DFT results

r2SCAN gives PdRu₆V₅ (space group #71) a magnetic moment at the Pd site of -0.09 Bohr magnetons.